According to DFT (r2SCAN), Rh3Cu5 (Cmmm) has a formation energy relative to the convex hull of 81 meV per atom, a cohesive energy (E_coh) of 4.39 eV per atom, a N(EF) of 0.84 per eV per atom, a band-structure Sommerfeld coefficient γ_band of 15.92 mJ/(mol K²) and a crystal density of 10.38 g cm⁻³. At the PBEsol+DMFT level, Ti4MnCu (P4/mmm) shows an electronic specific heat coefficient of 27.840 mJ/(mol K²). According to DFT (r2SCAN), Zr3Rh2Au3 (P-62m) has a formation energy relative to the convex hull of 8 meV per atom, a cohesive energy (E_coh) of 5.52 eV per atom, a N(EF) of 0.59 per eV per atom, a band-structure Sommerfeld coefficient γ_band of 11.04 mJ/(mol K²), a crystal density of 12.06 g cm⁻³ and a spin-orbit-corrected formation energy per atom of -0.760 eV per atom. At the r2SCAN+rVV10 level, Y–Al–Hf–O glass (18 at.% Y, 11.9 at.% Al, 8.4 at.% Hf and 61.7 at.% O) (remark: a learned potential made the glass) shows a vibrational entropy at 300 K of 2.26 k_B per atom and a zero-point vibrational energy of 70.6 meV per atom. According to PBEsol+DMFT, IrRhZnAl (F-43m) has an electronic specific heat coefficient of 2.480 mJ/(mol K²). At the DFT (r2SCAN) level, PdRhSe3 (R-3) shows a formation energy relative to the convex hull of 81 meV per atom, a cohesive energy (E_coh) of 3.81 eV per atom, a N(EF) of 0.61 per eV per atom, a band-structure Sommerfeld coefficient γ_band of 7.20 mJ/(mol K²) and a crystal density of 7.49 g cm⁻³. At the r2SCAN, harmonic level, Ti2Be17 (R-3m) shows a high-to-low edge ratio of the lowest-lying vibrational band gap at the r2SCAN level (1 if no gap opens) of 1.26, a vibrational zero-point energy at the r²SCAN level of 93.3 meV per atom and a lattice vibrational entropy (r2SCAN, T = 298 K) of 190 J/(mol K). According to DFT (r2SCAN), ScMnSi (P-62m) has an entropy of lattice vibrations at 50 K of 3.3 J/(mol K), an entropy of lattice vibrations at 100 K of 18.0 J/(mol K), an entropy of lattice vibrations at 200 K of 51.6 J/(mol K), an entropy of lattice vibrations at 298 K of 77.1 J/(mol K), an entropy of lattice vibrations at 600 K of 126.6 J/(mol K) and an entropy of lattice vibrations at 1000 K of 164.1 J/(mol K). According to PBEsol+DMFT, Ta3Nb3As3SbP2 (C2) has an electronic specific heat coefficient of 2.62 mJ/(mol K²). At the DFT (r2SCAN) level, Ni3Sn with Ag on 4 of 18 Ni sites and Pb on 1 of 6 Sn sites (remark: it fails the test of stability) shows a volume change on formation from the elements of -12.9 %, a heat of formation of 0.00984 eV/atom and an E(compound) − E(competing phases) of 0.15 eV/atom. At the DFT (r2SCAN) level, SrPd4Ga2 (P4_2/mnm) shows a formation energy relative to the convex hull of 53 meV per atom, a cohesive energy (E_coh) of 4.10 eV per atom, a N(EF) of 0.43 per eV per atom, a band-structure Sommerfeld coefficient γ_band of 7.07 mJ/(mol K²) and a crystal density of 8.71 g cm⁻³. At the DFT (r2SCAN) level, ScRhIrGa (Pmmm) shows a formation energy relative to the convex hull of 19 meV per atom, a cohesive energy (E_coh) of 5.80 eV per atom, a N(EF) of 0.13 per eV per atom, a band-structure Sommerfeld coefficient γ_band of 1.20 mJ/(mol K²), a crystal density of 11.41 g cm⁻³ and a spin-orbit-corrected formation energy per atom of -0.926 eV per atom. According to r2SCAN+U, quasi-harmonic to first order, at constant pressure, with the electrons' part, if any, NiAsO3 (P1) has a CP (r²SCAN+U, T = 300 K) of 93.5 J/(mol K). At the DFT (r2SCAN) level, Pd3In7 with Au on 1 of 6 Pd sites shows a volume change on formation from the elements of -5.73 %, a heat of formation of -0.425 eV/atom and an E(compound) − E(competing phases) of 0.0087 eV/atom. At the PBEsol+DMFT level, Ca4Co3Ir3Pb2 (R-3m) (1 + 1 superlattice) shows an electronic specific heat coefficient of 87.79 mJ/(mol K²). At the PBEsol+DMFT level, CoPt2Ni (P4/mmm) shows an electronic specific heat coefficient of 49.04 mJ/(mol K²).